DFT results

1. rhombohedral PtTe (#166): r2SCAN+rVV10 percent change of axes for 1 percent of volume (a) 0.13, percent change of axes for 1 percent of volume (c) 0.74
2. orthorhombic yttrium tritelluride (YTe3) (#63): r2SCAN+rVV10 percent change of axes for 1 percent of volume (a) 0.23, percent change of axes for 1 percent of volume (b) 0.61, percent change of axes for 1 percent of volume (c) 0.15
3. hexagonal SnPrLi (#186): DFT-r2SCAN percent change of axes for 1 percent of volume (a) 0.30, percent change of axes for 1 percent of volume (c) 0.40
4. tetragonal FeScC2 (#129): DFT-r2SCAN percent change of axes for 1 percent of volume (a) 0.34, percent change of axes for 1 percent of volume (c) 0.31
5. monoclinic NbLaBa2O6 (#12): DFT-r2SCAN percent change of axes for 1 percent of volume (a) 0.34, percent change of axes for 1 percent of volume (b) 0.38, percent change of axes for 1 percent of volume (c) 0.25
6. TaMoO4 (Cmmm): r2SCAN+U percent change of axes for 1 percent of volume (a) 0.32, percent change of axes for 1 percent of volume (b) 0.46, percent change of axes for 1 percent of volume (c) 0.22
7. D0c AlPt3: DFT-r2SCAN percent change of axes for 1 percent of volume (a) 0.33, percent change of axes for 1 percent of volume (c) 0.33
8. Pt2Ge3 (Pnma): DFT-r2SCAN percent change of axes for 1 percent of volume (a) 0.21, percent change of axes for 1 percent of volume (b) 0.61, percent change of axes for 1 percent of volume (c) 0.18
9. monoclinic LiGaN4H8 (#4): r2SCAN+rVV10 percent change of axes for 1 percent of volume (a) 0.23, percent change of axes for 1 percent of volume (b) 0.40, percent change of axes for 1 percent of volume (c) 0.38